FeRuIr4 in Cmc21 by r2SCAN meta-GGA => energy above hull 71 meV/atom, cohesive energy 6.60 eV/atom, states at Fermi level 0.86 per eV per atom, unenhanced Sommerfeld coefficient 12.12 mJ/(mol K²), density 18.55 g/cm³, formation energy with spin-orbit coupling -0.032 eV/atom
KTlAs2 in Pm by r2SCAN+rVV10 => energy above hull 61 meV/atom, cohesive energy 2.64 eV/atom, states at Fermi level 0.08 per eV per atom, unenhanced Sommerfeld coefficient 0.76 mJ/(mol K²), density 5.54 g/cm³, formation energy with spin-orbit coupling -0.281 eV/atom